At the DFT-r2SCAN level, KCu₃F₉ [Amm2] shows a mean Bader effective charge QB of K of 0.94 e, a mean Bader effective charge QB of Cu of 1.70 e and a mean Bader effective charge QB of F of -0.67 e. According to r2SCAN+rVV10, Ag₆CdTe₄ [I4̄2m] has a mean Bader effective charge QB of Ag of 0.17 e, a mean Bader effective charge QB of Cd of 0.61 e and a mean Bader effective charge QB of Te of -0.41 e. At the DFT-r2SCAN level, Hf₄GeP [P4/mcc] shows a mean Bader effective charge QB of Hf of 0.81 e, a mean Bader effective charge QB of Ge of -1.56 e and a mean Bader effective charge QB of P of -1.69 e. At the DFT-r2SCAN level, TiVCo₂ [P4/mmm] shows a mean Bader effective charge QB of Ti of 1.33 e, a mean Bader effective charge QB of V of 0.85 e and a mean Bader effective charge QB of Co of -1.09 e. According to DFT-r2SCAN, Sc2Fe2C3 [C2/m] has a mean Bader effective charge QB of Sc of 1.69 e, a mean Bader effective charge QB of Fe of 0.64 e and a mean Bader effective charge QB of C of -1.55 e. At the DFT-r2SCAN level, Zr₂CoCuGe₂ [P3m1] shows a mean Bader effective charge QB of Zr of 1.55 e, a mean Bader effective charge QB of Co of -0.74 e, a mean Bader effective charge QB of Cu of -0.52 e and a mean Bader effective charge QB of Ge of -0.92 e. At the DFT-r2SCAN level, Y₃CAs [Cmcm] shows a mean Bader effective charge QB of Y of 1.53 e, a mean Bader effective charge QB of C of -2.39 e and a mean Bader effective charge QB of As of -2.08 e. At the DFT-r2SCAN level, Ba₄Ag₂In [R3̄m] shows a mean Bader effective charge QB of Ba of 1.05 e, a mean Bader effective charge QB of Ag of -1.39 e and a mean Bader effective charge QB of In of -1.41 e. According to DFT-r2SCAN, YPdAuZn [R3m] has a mean Bader effective charge QB of Y of 1.79 e, a mean Bader effective charge QB of Pd of -0.93 e, a mean Bader effective charge QB of Au of -1.14 e and a mean Bader effective charge QB of Zn of 0.28 e. According to DFT-r2SCAN, La₂AuZn₁₆ [R3m] has a mean Bader effective charge QB of La of 1.41 e, a mean Bader effective charge QB of Au of -0.96 e and a mean Bader effective charge QB of Zn of -0.12 e. At the DFT-r2SCAN level, Y₃ZrZn₄ [P4/mmm] shows a mean Bader effective charge QB of Y of 1.47 e, a mean Bader effective charge QB of Zr of 1.05 e and a mean Bader effective charge QB of Zn of -1.37 e. At the r2SCAN+U+rVV10 level, FeIBr [P1̄] shows a mean Bader effective charge QB of Fe of 1.12 e, a mean Bader effective charge QB of I of -0.50 e and a mean Bader effective charge QB of Br of -0.62 e. According to DFT-r2SCAN, TiIrAl₃ [Pm3̄m] has a mean Bader effective charge QB of Ti of 1.05 e, a mean Bader effective charge QB of Ir of -4.93 e and a mean Bader effective charge QB of Al of 1.29 e. According to DFT-r2SCAN, GdB2 [P6/mmm] has a mean Bader effective charge QB of Gd of 1.45 e and a mean Bader effective charge QB of B of -0.72 e. According to DFT-r2SCAN, K₂CdGe₂O₆ [C222₁] has a mean Bader effective charge QB of K of 0.87 e, a mean Bader effective charge QB of Cd of 1.27 e, a mean Bader effective charge QB of Ge of 2.42 e and a mean Bader effective charge QB of O of -1.31 e. According to DFT-r2SCAN, Sc₂ZrB₆ [P6/mmm] has a mean Bader effective charge QB of Sc of 1.59 e, a mean Bader effective charge QB of Zr of 1.66 e and a mean Bader effective charge QB of B of -0.81 e.